- ZnPbSe2 (space group Cm, monoclinic): DSH computed smallest direct gap 2.365 eV